BaLa2Th(BO3)4 (P-1)
functional: r2SCAN
shear modulus: 38 GPa
Young's modulus: 101 GPa

C12H14O3 (P-1)
functional: r2SCAN+rVV10
electron mass (at 6° from b): 2.8 m_e
electron mass (at 13° from [101]): 21 m_e
electron mass (at 18° from [10−1]): 29 m_e

La5Bi3(10-11) surface (P63/mcm), outermost layer a half layer of La, subsurface Bi
functional: r2SCAN+rVV10
outer atoms move out from slab middle (La): -0.33 Å

Sn2Si3C4Ge (P3m1), -0.5% uniaxial strain along [11-20]
functional: OFR2
density of states within about 0.2 eV of the Fermi level: 0.099 states/eV per atom

NbW2Mo8 (C2/m), -2.4% biaxial strain in the (010) plane
functional: HSE03
density of states within about 0.4 eV of the Fermi level: 0.431 states/eV per atom
energy relative to the unstrained cell: 34.64 meV/atom
mean in-plane stress, positive in tension: -15.16 GPa

Rb4CuAgP2 (Cm)
functional: PET-OMat-S (machine-learned potential)
transverse speed of sound in a polycrystal: 1.427 km/s
elastic Debye temperature: 150.6 K

Pb2FeO2BrCl (Cm)
functional: HSE06
theoretical least direct gap: 3.07 eV
theoretical band gap with spin-orbit coupling: 2.51 eV

YCoAg (Cmcm)
functional: r2SCAN
volume: 19.6 Å³/atom

Cs5S2F (C2/c)
functional: r2SCAN+rVV10
field gradient Vzz (S): 1.18 ×10²¹ V/m²
field gradient's asymmetry (S): 0.40
quadrupole coupling size (S): 1.98 MHz
highest NQR line (S): 1.02 MHz
field gradient Vzz (F): 0.63 ×10²¹ V/m²
field gradient's asymmetry (F): 0.46

Ba2RhNbO6 (Fm-3m), start: r²SCAN
functional: G0W0@r2SCAN
least direct gap by G0W0 from r2SCAN: 2.65 eV
excess of the least direct gap over the band gap by G0W0 from r2SCAN: 0.00 eV

Ba3NdRu2O9 (P63/mmc)
functional: r2SCAN
net moment without 4f moments: 0.00 μB per formula unit

RuPt5 (C2/m)
functional: PET-MAD-S 1.6 (machine-learned potential)
lowest optical phonon at the zone centre (negative if imaginary): 75.31 cm⁻¹

CuGa2AsS2 (I-4m2), N on S's site
functional: DD-RSH-CAM
remark: further charges may be stable
transition level above valence band (0/-1): 1.12 eV
transition level below conduction band (0/-1): 0.37 eV

Cs3SmP2S8 (P21/c)
functional: HSE06
remark: 4f levels left out
theoretical band gap: 3.22 eV

Rb2K2ZnSb2 (R-3m)
functional: r2SCAN+rVV10
elastic constant (C11): 24.2 GPa
elastic constant (C12): 8.7 GPa
elastic constant (C13): 5.4 GPa
elastic constant (C33): 35.9 GPa
elastic constant (C44): 3.4 GPa
elastic constant (C14): 0.7 GPa

C15H12N2OS (P-1)
functional: r2SCAN+rVV10
nearest neighbours (H–O): 1.02 Å
nearest neighbours (C–H): 1.08 Å
nearest neighbours (C–N): 1.31 Å
nearest neighbours (C–O): 1.33 Å
nearest neighbours (C–C): 1.37 Å
nearest neighbours (C–S): 1.72 Å

In2Al3As3P2 (Imm2)
functional: PET-MAD-S 1.6 (machine-learned potential)
volume: 24.0 Å³/atom

Pt2SnSb (Pmma)
functional: r2SCAN
width of hyperbolic range: 0.00 eV
mean interband ε2 from 800 to 2500 nm: 38

Ga2SiO4F2 (Pnma)
functional: HSE06
electronic permittivity: 2.85
refractive index: 1.69
birefringence: 0.031
reflectance below the gap: 0.066
electronic polarisability: 8.44 Å³ per formula unit

Ba2GeSi (Amm2)
functional: r2SCAN
field gradient Vzz (Ge): -9.89 ×10²¹ V/m²
field gradient's asymmetry (Ge): 0.83
quadrupole coupling size (Ge): 46.9 MHz
highest NQR line (Ge): 7.36 MHz
field gradient Vzz (Si): -4.06 ×10²¹ V/m²
field gradient's asymmetry (Si): 0.89

diindium trisulfide (Imm2), electrons
functional: HSE06+SOC
Seebeck coefficient at 900 K (doping 1e+18 per cm³): -447 μV/K
Seebeck coefficient at 900 K (doping 1e+19 per cm³): -254 μV/K
Seebeck coefficient at 900 K (doping 1e+20 per cm³): -98 μV/K

Zr4SnS10 (C2/m)
functional: r2SCAN+D3(BJ)
hole mass (harmonic mean over directions): 0.877 m_e

Y3PtAl3Ge2 (P-62m)
functional: r2SCAN
states at Fermi level with spin-orbit coupling: 0.44 per eV per atom

MgHg2S3 (Imm2), at 300 K
functional: r2SCAN+rVV10
median speed (heat carriers along the worst direction): 1.1 km/s
median lifetime (heat carriers along the worst direction): 6.1 ps

BaMoO3 (P4/mmm)
functional: r2SCAN+U
field gradient Vzz (Ba): -3.45 ×10²¹ V/m²
field gradient's asymmetry (Ba): 0.00
quadrupole coupling size (Ba): 19.7 MHz
highest NQR line (Ba): 9.85 MHz
field gradient Vzz (Mo): 2.62 ×10²¹ V/m²
field gradient's asymmetry (Mo): 0.00

NiPdB (Fdd2)
functional: r2SCAN
colour CIELAB (L*): 76
colour CIELAB (a*): 2
colour CIELAB (b*): 4
colour CIELAB (C*): 4

Ba2Al2Sb3 (C2/m)
functional: r2SCAN+rVV10
elastic constant (C44): 17.7 GPa
elastic constant (C55): 21.6 GPa
elastic constant (C66): 12.3 GPa
elastic constant (C15): -5.1 GPa
elastic constant (C25): 0.7 GPa
elastic constant (C35): 2.1 GPa

LaIBrF (R3m)
functional: r2SCAN+rVV10
electrons per atom (filled shells, Br 4p): 5.3
band centre from the valence band top (filled shells, Br 4p): -1.94 eV
electrons per atom (filled shells, F 2p): 5.5
band centre from the valence band top (filled shells, F 2p): -5.05 eV

Zr2CoRh (P21/m)
functional: r2SCAN
states at the Fermi level: 0.50 per eV per atom

ZrRh2Zn (P4/mmm)
functional: r2SCAN
mean Bader basin volume (Zr): 12.1 Å³
mean Bader basin volume (Rh): 18.2 Å³
mean Bader basin volume (Zn): 12.3 Å³

CsRb3Cl8 (Cm), on the lattice of CsRb3Br8
functional: r2SCAN
lowest optical phonon at the zone centre (negative if imaginary): 10.78 cm⁻¹
mean electronic relative permittivity: 2.509
long-wavelength refractive index (mean over directions): 1.584

sinoite (disilicon dinitride oxide), electrons
functional: r2SCAN+SOC
Seebeck coefficient at 900 K (doping 1e+18 per cm³): -538 μV/K
Seebeck coefficient at 900 K (doping 1e+19 per cm³): -342 μV/K
Seebeck coefficient at 900 K (doping 1e+20 per cm³): -159 μV/K